Calculated properties

## Co3NiSiPb (P3m1)
PBEsol results
unit cell volume (6 atoms): 76.72 Å³

## Rh₇Au (Fm3̄m, no. 225)
PET-OMat-S (machine-learned potential) results
unit cell volume: 464.3 Å³
number of formula units Z: 4

## Eu3Al2Si3O12 (Ia-3d)
r2SCAN results
unit cell volume: 1790 Å³
number of atoms in the cell: 160

## U₂PtSi₃ (Pmm2, no. 25)
r2SCAN results
unit cell volume (6 atoms): 117.8 Å³

## Sc2IrO5 (P1)
r2SCAN results
unit cell volume (Z = 8): 731.5 Å³
volume per atom: 11.43 Å³

## KCaNi₂H₆ (Fm3̄m, no. 225)
r2SCAN results
unit cell volume: 358.0 Å³
number of atoms in the cell: 40

## ScInN₂ (Cm, no. 8)
PET-MAD-S 1.6+D3(BJ) (machine-learned potential) results
unit cell volume: 378.0 Å³
number of formula units Z: 8

## PdPt3 (I4/mmm)
PBEsol results
unit cell volume (8 atoms): 119.0 Å³

## BaCaMg (I4mm, no. 107)
PBEsol results
unit cell volume: 237.8 Å³
number of formula units Z: 2

## Cs₃Bi (Fm3̄m, no. 225)
PBE results
unit cell volume (Z = 4): 859.5 Å³
volume per atom: 53.72 Å³

## ZrAuIn (P4₂/mmc, no. 131)
PBEsol results
unit cell volume (Z = 2): 136.9 Å³
volume per atom: 22.81 Å³

## YbVO₄ (I4₁/amd, no. 141)
HSEsol results
unit cell volume: 301.7 Å³
number of atoms in the cell: 24